Formula & Space group & Theory & Remark & K/μ & Longitudinal speed of sound [km s⁻¹] & Speed of sound (transverse waves) [km s⁻¹] & v$_m$ [km s⁻¹] & T$_D$ [K] & Theoretical minimum κ$_L$ [W m-1 K-1] \\
\hline
rhombohedral Ca$_2$Ni$_7$ & R$\bar{3}$m & r2SCAN meta-GGA & metallic, and in good metals electrons carry most of the heat & 2.08 & 5.56 & 3.01 & 3.36 & 415 & 1.1 \\